triclinic Br5 Cd1 Cl1 Rb1 Sb1 (P1) by PBEsol → formation enthalpy -1.13 eV/atom
rhombohedral Br1 H1 Pa1 Te1 (R3m) by r2SCAN+rVV10 → absorption cross section per particle volume (C_abs/V) for a small sphere immersed in water, 400 to 700 nm 8.9 μm²/μm³, absorption cross section per particle volume (C_abs/V) for a small sphere immersed in water, 700 to 1350 nm 1.4 μm²/μm³